Computed values

With HSE06, we obtain for NaLiGe4O9 (space group #29) a cell volume (Z = 4) of 700.8 Å³.
With r²SCAN+rVV10, we obtain for HfNb3S2 (space group Pmma) a cell volume (12 atoms) of 212.9 Å³.
Calculations on In7P4As3 (space group #160) with vdW-DF-C09 yield a cell volume (hexagonal axes, Z = 3) of 1144 Å³.
Calculations on KPb7Ti15TcO40 (space group #8) with r²SCANh yield a cell volume (128 atoms) of 1763 Å³.
Calculations on La4Ni8AgHgSb6 (space group I-42m) with r²SCAN yield a cell volume of 797.1 Å³ and a number of atoms in the cell of 40.
With r²SCAN+rVV10, we obtain for Cs6Ga13Al4Si4As13 (space group F-43m) a cell volume of 3859 Å³ and a number of formula units Z of 4.
Calculations on Ho5V2O12 (space group #2) with r²SCAN+U yield a cell volume of 237.1 Å³, a number of atoms in the cell of 19 and a volume per atom of 12.48 Å³.
With r²SCAN+rVV10, we obtain for Zr3Sn (space group #194) a cell volume (Z = 2) of 176.8 Å³.
With r²SCAN+rVV10, we obtain for PrLuO3 (space group #62) a cell volume (Z = 4) of 287.4 Å³.
Calculations on Al5As4Sb (space group #119) with PBEsol yield a cell volume of 480.5 Å³ and a number of atoms in the cell of 20.
Calculations on Na2PbSnCl6 (space group #146) with vdW-DF2 yield a cell volume (hexagonal axes) of 886.4 Å³ and a number of atoms in the cell of 30.
With r²SCAN+U+rVV10, we obtain for MnI2 (space group #72) a cell volume (Z = 4) of 477.4 Å³.
With SevenNet-l3i5 (machine-learned potential), we obtain for SrCaFe2O6 (space group #123) a cell volume (10 atoms) of 116.3 Å³.
Calculations on Cs2CuBiCl6 (space group #123) with PET-MAD-S 1.6 (machine-learned potential) yield a cell volume of 298.7 Å³, a number of atoms in the cell of 10 and a volume per atom of 29.87 Å³.
With B3LYP, we obtain for CaIn2Se4 (space group P-42m) a cell volume (7 atoms) of 240.4 Å³.
Calculations on cubic K2SnBr6 with r²SCAN yield a cell volume (36 atoms) of 1201 Å³ and a volume per atom of 33.35 Å³.
Calculations on Al2AsSb (space group #156) with r²SCAN yield a cell volume (4 atoms) of 104.3 Å³.
Calculations on ScCoTiSi2 (space group #12) with PBEsol yield a cell volume (20 atoms) of 290.6 Å³.
Calculations on NiSi (space group #63) with r²SCAN yield a cell volume of 97.36 Å³ and a number of formula units Z of 4.
With SevenNet-l3i5 (machine-learned potential), we obtain for Cs2CrCl4 (space group #139) a cell volume of 455.5 Å³, a number of atoms in the cell of 14 and a volume per atom of 32.54 Å³.
Calculations on ScInN2 (space group P4/nmm) with r²SCAN yield a cell volume (8 atoms) of 96.72 Å³.
With r²SCANh, we obtain for ZnHg4STe4 (space group #44) a cell volume of 632.0 Å³ and a number of atoms in the cell of 20.
With PBEsol, we obtain for ScAlB2N4 (space group #6) a cell volume of 70.04 Å³ and a number of formula units Z of 1.
With PET-OMAD-S (machine-learned potential), we obtain for iodargyrite (AgI) a cell volume of 135.1 Å³ and a number of atoms in the cell of 4.
With LDA, we obtain for LiYPdPb (space group F-43m) a cell volume (16 atoms) of 295.4 Å³ and a volume per atom of 18.47 Å³.
With r²SCAN, we obtain for Sr2AgAl (space group #5) a cell volume of 263.5 Å³ and a number of formula units Z of 2.
With r²SCAN, we obtain for MgCdZn2O4 (space group Cmmm) a cell volume (16 atoms) of 168.1 Å³.
Calculations on Sr2TiZnO6 (space group #123) with PBE yield a cell volume of 126.1 Å³ and a number of formula units Z of 1.
Calculations on BaBiO2Br (space group #107) with r²SCAN+D3(BJ) yield a cell volume (10 atoms) of 223.0 Å³.
Calculations on MnGa2Si3 (space group P2) with r²SCAN yield a cell volume (Z = 13) of 1212 Å³.
With rev-vdW-DF2, we obtain for GePtS2Se2 (space group Imm2) a cell volume of 523.8 Å³, a number of atoms in the cell of 24 and a volume per atom of 21.83 Å³.
With r²SCAN, we obtain for LiAg3 (space group #221) a cell volume of 66.11 Å³, a number of atoms in the cell of 4 and a volume per atom of 16.53 Å³.